First-principles data

I2Br (C2), +0.5% uniaxial strain parallel to [100] by evGW0@r²SCAN (remark: doubtful: the step to a band edge, which was taken from another method's bands, may not hold here) => calculated band gap 2.77 eV
Al2Zr3 (P4/mbm) by r2SCAN => volume 20.5 Å³ per atom
SrRb3IO6 (R-3c) by r2SCAN => change of the mean refractive index with pressure 10.36 10⁻³ per GPa, largest stress-optic coefficient 1.48 per TPa, largest acousto-optic figure of merit for longitudinal sound 3.98 10⁻¹⁵ s³/kg, largest Brillouin figure n⁷p²/ρv 86.3 10⁻⁹ m² s/kg
ordered AgInTe0.5S1.5 (C2), temperature: 300, mass of: In, mass: 69.7 by Boltzmann equation in r²SCAN, with In's mass set to 69.7 => mean lattice thermal conductivity at 300 K by the Boltzmann equation in r2SCAN, with one element's mass changed 0.76 W/(m K), lattice thermal conductivity in its best direction at 300 K by the Boltzmann equation in r2SCAN, with one element's mass changed 0.90 W/(m K), lattice thermal conductivity in its worst direction at 300 K by the Boltzmann equation in r2SCAN, with one element's mass changed 0.66 W/(m K), ratio of the best direction's lattice thermal conductivity to the worst's at 300 K by the Boltzmann equation in r2SCAN, with one element's mass changed 1.37, mean lattice thermal conductivity with one isotope of each element at 300 K by the Boltzmann equation in r2SCAN, with one element's mass changed 0.76 W/(m K), mean width of the phonons, as a share of their frequency, at 300 K by the Boltzmann equation in r2SCAN, with one element's mass changed 4.26 %
WO2 (Fm-3m), biaxially strained by -0.5% in the (001) plane by PBEsol => lowest optical phonon at the zone centre (negative if imaginary) -181.2 cm⁻¹
Pd12W (Im-3) by r2SCAN => states at Fermi level with spin-orbit coupling 0.71 per eV per atom
h-InYO3, substitutional N impurity at the O site, Wyckoff site 4b, x = 1/3, y = 2/3, z = 0.24 by r²SCAN with HSE06 band edges => unpaired electrons (charge +3) 2, unpaired electrons (charge +2) 1, unpaired electrons (charge +1) 0.00, unpaired electrons (charge 0) 1, unpaired electrons (charge -1) 0.00
Zn9Cu4La11 (Cmmm) by r2SCAN => resistivity times mean free path along worst axis 52.6 ×10⁻¹⁶ Ω m²
In3ZrHfMg (I4/mmm) by PBEsol => volume 21.4 Å³ per atom
dolomite CaMgC2O6, H interstitial defect, under the most favorable growth conditions for the defect by r²SCAN with HSE06 band edges (remark: further charges may be stable) => formation energy with Fermi level at valence band top (charge +1) -1.54 eV, formation energy with Fermi level at valence band top (charge -1) 5.60 eV
ordered Ga0.25Al0.75N (P-43m), substitutional Mg impurity at the Ga site by HSE06 (remark: further charges may be stable) => transition level above valence band (0/-1) 0.76 eV, transition level below conduction band (0/-1) 3.87 eV
K2ZrI6O18 (R-3), n-type conduction by HSE06+SOC => highest power factor over relaxation time (300 K) 9.4 ×10¹⁰ W/(m K² s), highest power factor over relaxation time (600 K) 12 ×10¹⁰ W/(m K² s), highest power factor over relaxation time (900 K) 13 ×10¹⁰ W/(m K² s)